First-principles data

crystal & space group & method & result \\
\hline
zinc-blende GaP & F-43m & PET-OMat-S (machine-learned potential) & volume of the unit cell (Z = 4) 166.9 Å³ \\
strontium lutetium copper sulfide SrLuCuS3 & Cmcm & DFT (r2SCAN) & volume of the unit cell (24 atoms) 506.6 Å³; volume per atom 21.11 Å³ \\
zinc blende indium nitride & - & DFT (LDA) & volume of the unit cell (8 atoms) 122.3 Å³ \\
rhodium(III) oxide(II) & - & DFT (PBEsol) & volume of the unit cell (Z = 4) 199.6 Å³ \\
cesium potassium oxide Cs6K2O & I4/mmm & r2SCAN+rVV10 & volume of the unit cell 1489 Å³; number of formula units Z 2; volume per atom 82.70 Å³ \\
gallium aluminum nitride GaAl3N4 & Pm & hybrid DFT (HSE06) & volume of the unit cell 85.04 Å³; number of formula units Z 1; volume per atom 10.63 Å³ \\
intermetallic Au5Cd & P-62m & OFR2 & volume of the unit cell (6 atoms) 105.0 Å³ \\
titanium vanadium boride Ti2VB6 & R-3m & DFT (r2SCAN) & volume of the unit cell (hexagonal axes, Z = 3) 222.8 Å³ \\
hexagonal diamond silicon & P63/mmc & GFN1-xTB (tight binding) & volume of the unit cell 88.10 Å³; number of atoms in the cell 4 \\
Ba3ZrTi2O9 & P-3m1 & MACE-MPA-0 (machine-learned potential) & volume of the unit cell 207.5 Å³; number of atoms in the cell 15 \\
strontium calcium niobium oxide SrCaNb2O6 & P4mm & DFT (PBEsol) & volume of the unit cell 130.7 Å³; number of formula units Z 1 \\
Pb4SnSe3Te2 & I4mm & DFT (PBEsol) & volume of the unit cell (Z = 2) 602.8 Å³; volume per atom 30.14 Å³ \\